Calculated properties

Formula; Symmetry; Case; Functional; Result
Mn2Al; I4/mmm; -; r²SCAN; compression modulus 87 GPa
C15H14BrN3O4; P21; -; r2SCAN+rVV10 shifted to the HSE06 gap; "RI at 589 nm (vibration direction 6° from a) 1.66; index of refraction along b at a wavelength of 589 nm 1.92; refractive index n for 589 nm light polarised almost normal to the a–b plane 1.95"
AuAlSe2; Ibam; -; r2SCAN+rVV10; CBM effective mass 0.32 m0
TiFePd6; P4/mmm; -; r²SCAN; "nearest-neighbour Fe–Pd distance 2.74 Å; nearest-neighbour spacing d(Pd–Pd) 2.74 Å; nearest-neighbour Ti–Pd distance 2.74 Å"
WReS3Te; P3m1; sheared by +2.25% between the [0001] and [1-100] axes; optB86b-vdW; calculated E_gap 0.00 eV
BaAuZn2Ga; I4mm; -; r²SCAN; DOS(E_F) 0.52 per eV per atom
Mn2NiO8; P-3; two-dimensional crystal, 2 layers thick; r2SCAN+rVV10; energy of cleavage 0.32 J m⁻²
Na2YCuF8; P-1; -; r²SCAN; r2SCAN gap without SOC 1.81 eV